Calculations on Sr3Ca3Zn4 (Amm2) with r²SCAN yield a unit cell volume of 641.4 Å³ and a number of formula units Z of 2.

With PBEsol, we obtain for Zr2Ru3PtSi3 (Amm2) a unit cell volume (Z = 2) of 268.1 Å³.

Calculations on Ti3Rh5Al4 (Pmm2) with MACE-MPA-0 (machine-learned potential) yield a unit cell volume of 174.2 Å³, a number of atoms in the cell of 12 and a volume per atom of 14.52 Å³.

Calculations on TiIr3B4 (P63/m) with r²SCAN yield a unit cell volume of 167.8 Å³ and a number of formula units Z of 2.

With LDA, we obtain for Bi2Si2O7 (C2/m) a unit cell volume (Z = 2) of 296.5 Å³.

Calculations on delafossite YCuO2 (R-3m) with r²SCAN yield a unit cell volume (hexagonal axes, 12 atoms) of 184.1 Å³.

Calculations on Nowotny–Juza LiZnN with LDA yield a unit cell volume of 109.6 Å³ and a number of atoms in the cell of 12.

Calculations on Na2Mo2O7 (P-1) with PBE0-1/3 yield a unit cell volume of 314.3 Å³ and a number of formula units Z of 2.

With PBEsol, we obtain for PtIr3Al4 (Im-3m) a unit cell volume (Z = 2) of 217.9 Å³ and a volume per atom of 13.62 Å³.

Calculations on chalcopyrite CuAlS2 with PET-OMAD-S (machine-learned potential) yield a unit cell volume (16 atoms) of 288.8 Å³.

Calculations on BaSr2CaS4 (Cmmm) with vdW-DF2 yield a unit cell volume of 466.6 Å³ and a number of formula units Z of 2.

With PBE, we obtain for Li3Bi (I4/m) a unit cell volume of 756.2 Å³, a number of formula units Z of 8 and a volume per atom of 23.63 Å³.